[r²SCAN with spin–orbit coupling] Fe2 Ni1 in P-3m1: orbital moments (spins along c, Ni) = 0.047 μB, orbital moments (spins along a, Ni) = 0.050 μB
[r²SCAN with spin–orbit coupling] Co1 Nb1 Ru1 Zn1 in F-43m: orbital moments (spins along c, Ru) = 0.002 μB
[r²SCAN with spin–orbit coupling] CaAgF6 in P-1: orbital moments (spins along [0.24 −0.87 1], Ag) = 0.005 μB, orbital moments (spins along [1 −0.67 −0.74], Ag) = 0.057 μB
[r²SCAN with spin–orbit coupling] Co5 Fe1 Mn6 in Immm: orbital moments (spins along b, Fe) = 0.056 μB
[r²SCAN with spin–orbit coupling] C2 Co1 Mn1 Y1 in I-4m2: orbital moments (spins along c, Mn) = 0.001 μB, orbital moments (spins along c, Co) = 0.005 μB, orbital moments (spins along a, Mn) = 0.022 μB, orbital moments (spins along a, Co) = -0.001 μB
[r²SCAN with spin–orbit coupling] Ti2Mn3Ge in P63/mmc: orbital moments (spins along c, Ti) = -0.009 μB
[r²SCAN with spin–orbit coupling] Cr4 Ga1 Mn1 S8 in F-43m: orbital moments (spins along a, Mn) = 0.004 μB, orbital moments (spins along a, Cr) = -0.019 μB
[r²SCAN with spin–orbit coupling] Ir1 Mn3 Te8 in R-3m: orbital moments (spins along c, Ir) = 0.034 μB, orbital moments (spins along a, Mn) = 0.051 μB
[r²SCAN with spin–orbit coupling] Cu1 Ni2 Se4 in Fd-3m: orbital moments (spins along a, Ni) = 0.034 μB
[r²SCAN with spin–orbit coupling] Cu2 Ni5 Pt2 in C2/m: orbital moments (spins along [−0.22 0 1], Pt) = 0.085 μB, orbital moments (spins along [0.82 0 1], Pt) = 0.094 μB, orbital moments (spins along [0.82 0 1], Cu) = -0.004 μB
[r²SCAN with spin–orbit coupling] V2WPd in Cmmm: orbital moments (spins along a, V) = -0.034 μB, orbital moments (spins along a, Pd) = 0.010 μB, orbital moments (spins along c, V) = -0.029 μB, orbital moments (spins along c, Pd) = 0.004 μB
[r²SCAN with spin–orbit coupling] Co1 In2 Mg1 in Cmcm: orbital moments (spins along a, Co) = 0.084 μB
[r²SCAN with spin–orbit coupling] Ge4 Nb1 Ni2 Zr1 in P4mm: orbital moments (spins along c, Zr) = 0.000 μB, orbital moments (spins along c, Ni) = 0.037 μB, orbital moments (spins along a, Zr) = -0.003 μB, orbital moments (spins along a, Nb) = -0.002 μB, orbital moments (spins along a, Ni) = 0.025 μB
[r²SCAN with spin–orbit coupling] Fe8 Hf1 Mo3 in P3m1: orbital moments (spins along c, Hf) = -0.010 μB
[r²SCAN with spin–orbit coupling] Co1 Fe3 Sc2 in R-3m: orbital moments (spins along a, Sc) = -0.004 μB, orbital moments (spins along a, Co) = 0.059 μB
[r²SCAN with spin–orbit coupling] Y2Ru3Ga in P63/mmc: orbital moments (spins along c, Y) = -0.002 μB